With DFT (r2SCAN), we obtain for AuGa₂NiRh₄ [No. 123] a states at Fermi level with spin-orbit coupling of 0.65 per eV per atom.
Calculations on AsBa₄Br₂S [No. 10] with r²SCAN+rVV10 yield a colour CIELAB (L*) of 46, a colour CIELAB (a*) of -6, a colour CIELAB (b*) of -1 and a colour CIELAB (C*) of 6.
With HSE06 + SOC, we obtain for electrons in In2O(PO4) [P-1] a Seebeck coefficient at 600 K (doping 1e+18 per cm³) of -578 μV/K, a Seebeck coefficient at 600 K (doping 1e+19 per cm³) of -380 μV/K, a Seebeck coefficient at 600 K (doping 1e+20 per cm³) of -194 μV/K and a Seebeck coefficient at 600 K (doping 1e+21 per cm³) of -55 μV/K.
With SCAN, we obtain for uranium monoxide [No. 225] a spin moment of U of 1.58 μB.
With r²SCAN+rVV10, we obtain for Se₃SrTe [No. 62] a hole mass (along b) of 0.23 m_e, a hole mass (along a) of 0.48 m_e and a hole mass (along c) of 1.1 m_e.
With rev-vdW-DF2, we obtain for molybdenum oxydibromide [No. 12] (+1.2% (100) biaxial strain) a density of states within about 0.2 eV of the Fermi level of 0.417 states/eV per atom, an energy relative to the unstrained cell of 4.871 meV/atom and a mean in-plane stress, positive in tension of 2.976 GPa.
With r²SCAN with HSE06 band edges, we obtain for the Sc(Ca) defect in CaO₆Sc₂Ti [No. 146] (at the allowed chemical potentials that minimize its formation energy) (remark: further charges may be stable; Its formation energy is below zero at every Fermi level, so either the crystal takes up this defect in bulk, or a competing phase that would limit it isn't listed) a formation energy with Fermi level in mid gap of -1.65 eV.
Calculations on RhTaZn₂ [No. 99] with DFT (PBEsol) yield a resistivity times mean free path, ρλ (mean over directions) of 28.59 10⁻¹⁶ Ω m², a resistivity times mean free path, ρλ (in the basal plane) of 25.43 10⁻¹⁶ Ω m², a resistivity times mean free path, ρλ (along c) of 38.05 10⁻¹⁶ Ω m², a Poisson's ratio (Hill average) of 0.322, a longitudinal speed of sound in a polycrystal of 4.543 km/s and a transverse speed of sound in a polycrystal of 2.328 km/s.
Calculations on n-type conduction in CoPPd [No. 129] with HSE06 + SOC yield a Seebeck coefficient at 300 K (doping 1e+18 per cm³) of -10 μV/K, a Seebeck coefficient at 300 K (doping 1e+19 per cm³) of -10 μV/K, a Seebeck coefficient at 300 K (doping 1e+20 per cm³) of -10 μV/K and a Seebeck coefficient at 300 K (doping 1e+21 per cm³) of -10 μV/K.
With DFT (r2SCAN), we obtain for ordered Mg₀.₅Zn₀.₅Pt [No. 139] a states at Fermi level with spin-orbit coupling of 0.23 per eV per atom and a cohesive energy with spin-orbit coupling of 4.11 eV/atom.
With r²SCAN+rVV10, we obtain for R-3c Ga2O3(0001) on Fm-3m Pt(111) (remark: this method missed its lab check) a static permittivity of the film's bulk crystal along the normal of 17.9 and an electronic permittivity of the film's bulk crystal along the normal of 3.95.
With DFT (r2SCAN), we obtain for VMo4Al [C2/m] a reflectance (450 nm) of 57 %, a reflectance (550 nm) of 58 %, a reflectance (633 nm) of 60 % and a reflectance (650 nm) of 61 %.
Calculations on a (112̄0) slab of CuSr (≈8 Å thick, Cu → Au substitution at the outermost Cu sites) with HSEsol yield a computed band gap of 0.00 eV.
Calculations on ordered Sn₀.₅Ge₀.₅Bi₂Se₄ [No. 8] with rev-vdW-DF2 yield a volume of 28.0 Å³ per atom.
With DFT (PBEsol), we obtain for ordered Sn₀.₄Ge₀.₆Se [No. 71] (-1.5% (001) biaxial strain) a volume of 22.9 Å³ per atom.
With hybrid DFT (HSE06), we obtain for CdAlSiN3 [P21] (-1.5% biaxial strain in the (100) plane) a lowest optical phonon at the zone centre (negative if imaginary) of 117.8 cm⁻¹.
With r²SCAN+rVV10, we obtain for C₁₆H₂₀Cu₂MgN₂O₂₂ [No. 2] a bulk over shear modulus of 2.29, a longitudinal sound speed of 4.43 km/s, a transverse sound speed of 2.33 km/s, a mean sound speed of 2.61 km/s, a Debye temperature of 373 K and a minimum lattice thermal conductivity of 1.2 W/(m K).
Calculations on B₂Ru₅Ta₂Zn [No. 127] with DFT (r2SCAN) yield a field gradient Vzz (Ta) of 9.36 ×10²¹ V/m², a field gradient's asymmetry (Ta) of 0.05, a quadrupole coupling size (Ta) of 717 MHz, a highest NQR line (Ta) of 154 MHz, a field gradient Vzz (Zn) of 0.38 ×10²¹ V/m² and a field gradient's asymmetry (Zn) of 0.00.
Calculations on AlC₂Hf₃ MAX phase with DFT (r2SCAN) (remark: metallic, and in good metals electrons carry most of the heat) yield an electronic thermal conductivity by Wiedemann Franz at 300 K of 36 W/(m K), a bulk over shear modulus of 1.26, a longitudinal sound speed of 5.64 km/s, a transverse sound speed of 3.51 km/s, a mean sound speed of 3.87 km/s, a Debye temperature of 464 K and a minimum lattice thermal conductivity of 1.1 W/(m K).
With DFT (r2SCAN), we obtain for Al₈CaCu₄ [No. 139] a vibrational free energy (50 K) of 41 meV/atom, a vibrational free energy (100 K) of 39 meV/atom, a vibrational free energy (200 K) of 26 meV/atom, a vibrational free energy (298 K) of 3 meV/atom, a vibrational free energy (600 K) of -108 meV/atom and a vibrational free energy (1000 K) of -315 meV/atom.
With r²SCAN+U shifted to the HSE06 gap, we obtain for Co₂Ge₄O₁₂Zr [No. 125] a refractive index at long wavelengths of 1.88, an electronic permittivity of 3.54, a refractive index at 589 nm of 1.91, a birefringence at long wavelengths of 0.002, a birefringence at 589 nm of 0.002 and a Abbe number of 41.
With DFT (r2SCAN), we obtain for CdCu₂S₃SeSi [No. 8] an elastic constant (C11) of 134 GPa, an elastic constant (C12) of 45.1 GPa, an elastic constant (C13) of 62.4 GPa, an elastic constant (C22) of 127 GPa, an elastic constant (C23) of 65.2 GPa and an elastic constant (C33) of 95.1 GPa.
With r²SCAN+rVV10, we obtain for the AgYTe₂(001) (P4̄2₁m)/HfZrO₄(001) (P1̄) [baddeleyite (001)] interface a work of separation of 0.95 J/m², a shortest distance across of 2.16 Å and an interface dipole of -0.39 eV.
With v2-sregTM, we obtain for a (110) slab of AuMgSr₂ (around 8 Å in thickness, indices relative to the ordered structure's axes, outermost Au exchanged for Pt) a work function of 2.67 eV.